DFT results

ClO$_{2}$SbSr (P2$_{1}$/m) | HSE06 hybrid DFT | volume of the conventional unit cell (Z = 2) 215.8 Å³
Ti6MnGe (P-4m2) | r2SCAN meta-GGA | cell volume V (16 atoms) 258.2 Å³ | volume per atom 16.14 Å³
Ni6Zn2N (Fm-3m) | PET-OMat-S (machine-learned potential) | unit-cell volume 389.0 Å³ | number of atoms in the cell 36
Cl$_{3}$KV (P6$_{3}$/mmc) | r²SCAN+rVV10 | volume of the unit cell (10 atoms) 239.5 Å³ | volume per atom 23.95 Å³
Br$_{3}$OW (C2/m) | r²SCAN+U+rVV10 | unit cell volume (20 atoms) 507.8 Å³
Al$_{5}$Si$_{3}$ (Cmmm) | PET-OMAD-S (machine-learned potential) | unit-cell volume 242.9 Å³ | number of formula units Z 2
Cl$_{4}$O$_{2}$Y$_{2}$Zn (P$\bar{4}$m2) | r²SCAN+rVV10 | cell volume 178.2 Å³ | number of formula units Z 1
PdTa$_{5}$ (C2/m) | HISS | unit cell volume 209.4 Å³ | number of formula units Z 2